{"compound": "tetragonal ZnSnSb2(101) on top of orthorhombic Cu3AsS4(010)", "method": "r²SCAN+rVV10", "separation work [J m⁻²]": 0.64, "d_min (film–substrate) [Å]": 2.46, "interface dipole [eV]": -0.42}
{"compound": "P63/mmc Tm(0001) on Im-3m Ta(111)", "method": "r²SCAN+rVV10", "separation work [J m⁻²]": 3.50, "d_min (film–substrate) [Å]": 2.84, "ΔΦ (film relative to the substrate) [eV]": -0.482}